Calculated properties

PET-MAD-S 1.6 (machine-learned potential) run on trigonal AlInSb2 [P3m1, No. 156] finished: conventional cell volume = 128.5 Å³, number of formula units Z = 1
DFT (r2SCAN) run on cubic potassium iodate (KIO3) [I23, No. 197] finished: conventional cell volume (40 atoms) = 710.8 Å³
DFT-PBE run on KCuMoN2 [P-4m2] finished: conventional cell volume (Z = 1) = 83.85 Å³, volume per atom = 16.77 Å³
PET-OMat-S (machine-learned potential) run on tetragonal Mn2CoFe2 [I4mm, No. 107] finished: conventional cell volume (Z = 2) = 112.6 Å³
r2SCAN+rVV10 run on orthorhombic MgPbSe2 [Pmmn, No. 59] finished: conventional cell volume = 230.6 Å³, number of formula units Z = 2
mBEEF run on LiScSTe [P3m1] (remark: doubtful: the cell isn't fully relaxed) finished: conventional cell volume = 95.49 Å³, number of atoms in the cell = 4
PBE+U run on Gd4GeSb7 [P1] finished: conventional cell volume = 332.4 Å³, number of formula units Z = 1
DFT (r2SCAN) run on trigonal Zn5CdSe6 [P3m1, No. 156] finished: conventional cell volume (12 atoms) = 284.5 Å³
hybrid DFT (HSE06) run on trigonal Sn2Ge3C [P3m1, No. 156] finished: conventional cell volume = 134.1 Å³, number of formula units Z = 1
DFT-PBE run on vacancy-ordered double perovskite caesium hexachloroplumbate(IV) finished: conventional cell volume = 1270 Å³, number of atoms in the cell = 36, volume per atom = 35.27 Å³
DFT (r2SCAN) run on cubic ordered Nb3Al0.5Ga0.5 [Pm-3, No. 200] finished: conventional cell volume (8 atoms) = 137.9 Å³
DFT (r2SCAN) run on trigonal BCN [P3m1, No. 156] finished: conventional cell volume (6 atoms) = 35.04 Å³, volume per atom = 5.840 Å³
DFT (r2SCAN) run on IrCoZn6 [Pmm2] finished: conventional cell volume (8 atoms) = 104.7 Å³
PBE+D3(BJ) run on trigonal Ga2Ag2Se3Te [P3m1, No. 156] finished: conventional cell volume = 217.2 Å³, number of atoms in the cell = 8
rigid-ion Morse (force field) run on tetragonal TiZrSr2O6 [P4/mcc, No. 124] finished: conventional cell volume = 263.0 Å³, number of formula units Z = 2, volume per atom = 13.15 Å³
r2SCAN+D3(BJ) run on PdCu3 [P63/mmc] finished: conventional cell volume = 96.89 Å³, number of atoms in the cell = 8